DFT results

At the r2SCAN meta-GGA level, monoclinic KNa3Ag2As2 (space group Pm) shows a distance to the convex hull of 24 meV atom⁻¹, a cohesive energy of the solid of 2.40 eV per atom and a ρ_calc of 3.98 g/cm3. At the r2SCAN+rVV10 level, monoclinic Fr4As2S5 (space group Cm) shows a distance to the convex hull of 39 meV atom⁻¹, a ρ_calc of 4.65 g/cm3 and an E_form (SOC) of -0.960 eV per atom. At the r2SCAN meta-GGA level, Ba4SmRu3O12 (space group Cm) (remark: 4f levels left out) shows a distance to the convex hull of 4 meV atom⁻¹, a ρ_calc of 6.68 g/cm3 and a total magnetic moment without the 4f contribution of 0.00 μB per formula unit. According to r2SCAN meta-GGA, orthorhombic NaAgMgF4 (space group Imma) has a distance to the convex hull of 63 meV atom⁻¹, a cohesive energy of the solid of 4.09 eV per atom and a ρ_calc of 3.98 g/cm3. At the r2SCAN+U level, NaTi2(P2O7)2 (space group P1) shows a distance to the convex hull of 0.0 meV atom⁻¹ and a ρ_calc of 2.93 g/cm3. At the r2SCAN meta-GGA level, Li6CuF8 (space group I4/mmm) shows a distance to the convex hull of 43 meV atom⁻¹, a cohesive energy of the solid of 4.22 eV per atom and a ρ_calc of 3.16 g/cm3. According to r2SCAN+rVV10, trigonal NaCaYCl6 (space group P-31c) has a distance to the convex hull of 7 meV atom⁻¹, a cohesive energy of the solid of 4.34 eV per atom and a ρ_calc of 2.48 g/cm3. According to r2SCAN+rVV10, Pb3Po2Br2 (space group C2/m) has a distance to the convex hull of 47 meV atom⁻¹, a cohesive energy of the solid of 3.05 eV per atom, a ρ_calc of 7.74 g/cm3 and an E_form (SOC) of -0.494 eV per atom. At the r2SCAN meta-GGA level, LaPu2N4 (space group Cmc21) shows a distance to the convex hull of 0.0 meV atom⁻¹, a cohesive energy of the solid of 5.65 eV per atom, a ρ_calc of 10.53 g/cm3 and an E_form (SOC) of -1.489 eV per atom. At the r2SCAN meta-GGA level, monoclinic CaCuCrSe3 (space group P21/m) shows a distance to the convex hull of 64 meV atom⁻¹, a cohesive energy of the solid of 3.97 eV per atom and a ρ_calc of 5.30 g/cm3. According to r2SCAN+rVV10, monoclinic NaGaCl3 (space group P21/c) has a distance to the convex hull of 17 meV atom⁻¹, a cohesive energy of the solid of 3.26 eV per atom and a ρ_calc of 2.53 g/cm3. According to r2SCAN+rVV10, monoclinic Rb3CrPu2Te6 (space group C2/m) has a distance to the convex hull of 38 meV atom⁻¹, a cohesive energy of the solid of 3.58 eV per atom, a ρ_calc of 6.00 g/cm3 and an E_form (SOC) of -1.176 eV per atom. At the r2SCAN+U level, monoclinic Li4CuNi3O8 (space group C2/m) shows a distance to the convex hull of 29 meV atom⁻¹ and a ρ_calc of 4.81 g/cm3. According to r2SCAN meta-GGA, rhombohedral Ag3PO4 (space group R3c) has a distance to the convex hull of 10 meV atom⁻¹, a cohesive energy of the solid of 4.14 eV per atom and a ρ_calc of 6.36 g/cm3. When Ag3PO4 (P-43n) is measured, the density is 6.37 g/cm³. At the r2SCAN meta-GGA level, hexagonal Ba5Nb3O3F20 (space group P63/m) shows a distance to the convex hull of 52 meV atom⁻¹, a cohesive energy of the solid of 5.47 eV per atom and a ρ_calc of 4.83 g/cm3. At the r2SCAN meta-GGA level, orthorhombic KUO3Br (space group Cmcm) shows a distance to the convex hull of 0.0 meV atom⁻¹, a cohesive energy of the solid of 5.53 eV per atom, a ρ_calc of 5.20 g/cm3 and an E_form (SOC) of -2.861 eV per atom. At the r2SCAN+rVV10 level, triclinic RbNpH2Cl8 (space group P-1) shows a distance to the convex hull of 24 meV atom⁻¹, a cohesive energy of the solid of 3.28 eV per atom, a ρ_calc of 3.00 g/cm3 and an E_form (SOC) of -1.550 eV per atom. At the r2SCAN meta-GGA level, rhombohedral AgAlO2 (space group R3m) shows a distance to the convex hull of 80 meV atom⁻¹, a cohesive energy of the solid of 5.14 eV per atom and a ρ_calc of 6.46 g/cm3. At the r2SCAN+rVV10 level, Cs3Pb2I3Br4 (space group Immm) shows a distance to the convex hull of 54 meV atom⁻¹, a cohesive energy of the solid of 2.98 eV per atom, a ρ_calc of 4.51 g/cm3 and an E_form (SOC) of -1.363 eV per atom. According to r2SCAN+U, Pb3FeF9·H2O (space group P-1) has a distance to the convex hull of 0.0 meV atom⁻¹, a ρ_calc of 6.72 g/cm3 and an E_form (SOC) of -2.256 eV per atom. At the r2SCAN+rVV10 level, monoclinic Cs2HfCl2F4 (space group C2/m) shows a distance to the convex hull of 57 meV atom⁻¹, a cohesive energy of the solid of 4.88 eV per atom, a ρ_calc of 4.60 g/cm3 and an E_form (SOC) of -3.278 eV per atom. At the r2SCAN+rVV10 level, orthorhombic YMgAlSe4 (space group Imma) shows a distance to the convex hull of 58 meV atom⁻¹, a cohesive energy of the solid of 4.47 eV per atom and a ρ_calc of 4.40 g/cm3. According to r2SCAN+U, CsMoF6 (space group Immm) has a distance to the convex hull of 39 meV atom⁻¹ and a ρ_calc of 2.41 g/cm3. At the r2SCAN+rVV10 level, tetragonal Sr4Bi2O (space group I4/mmm) shows a distance to the convex hull of 0.0 meV atom⁻¹, a cohesive energy of the solid of 3.98 eV per atom, a ρ_calc of 5.97 g/cm3 and an E_form (SOC) of -1.718 eV per atom.